Calculated properties

formula, symmetry, method, result
Ta2TiMoS8, Pmm2, r2SCAN+D3(BJ), volume of the conventional unit cell (Z = 1) 228.5 Å³
In, Pm-3m, PW91, volume of the conventional unit cell 29.71 Å³; number of atoms in the cell 1